Simulation summary

Ti3Y5N8 (No. 166) by PBEsol+DMFT → γ 13.68 mJ/(mol K²)
Zn3Au (No. 194) by r2SCAN → energy above the hull (EAH) 17 meV per atom, cohesive energy 2.12 eV atom⁻¹, density of states at the Fermi level 0.21 per eV per atom, bare Sommerfeld coefficient 1.96 mJ/(mol K²), crystal density 11.03 g/cm3, ΔE_f with SOC -0.173 eV atom⁻¹; vs observed: Zn3Au (Pm-3n): formation enthalpy = -93.8 kJ/mol (298 K)
GaInPt6 (No. 123) by r2SCAN → energy above the hull (EAH) 14 meV per atom, cohesive energy 5.36 eV atom⁻¹, density of states at the Fermi level 0.76 per eV per atom, bare Sommerfeld coefficient 14.32 mJ/(mol K²), crystal density 18.08 g/cm3, ΔE_f with SOC -0.415 eV atom⁻¹
Bi2CuTi8 (No. 12) by r2SCAN → energy above the hull (EAH) 62 meV per atom, cohesive energy 4.28 eV atom⁻¹, density of states at the Fermi level 0.69 per eV per atom, bare Sommerfeld coefficient 17.9 mJ/(mol K²), crystal density 7.26 g/cm3, ΔE_f with SOC -0.083 eV atom⁻¹